Calculated properties

## normal spinel MgIn₂S₄, Sn-on-In substitution
HSE06 results
transition level above valence band (+1/0): 2.17 eV
transition level below conduction band (+1/0): 0.58 eV
transition level above valence band (0/-1): 2.21 eV
transition level below conduction band (0/-1): 0.54 eV

## In₂SnO₅ (space group Cmcm)
HSE06 results
formation energy: -1.6 eV per atom